First-principles data

RbKLiP (space group P63mc)
functional: HSE
calculated band gap: 0.8 eV

Ca₃AsP (space group P2₁/c)
functional: r²SCAN+rVV10
bulk modulus: 45 GPa

BaMg5Bi4 (space group P-3m1), La on Ba's site, in the growth that favours it most
functional: r²SCAN+rVV10 with HSE06 band edges
formation energy with Fermi level at valence band top (charge +1): -0.58 eV
formation energy with Fermi level at valence band top (charge 0): 0.01 eV

C₆H₄Au₂Cl₆N₂S₂ (space group C2/c)
functional: r²SCAN+rVV10
electron density of states mass: 5.0 m_e
effective density of conduction states at 300 K: 2.8e+20 per cm³
distance to the next conduction band: 0.00 eV
hole mass: 7.1 m_e
hole density of states mass: 6.7 m_e
effective density of valence states at 300 K: 4.3e+20 per cm³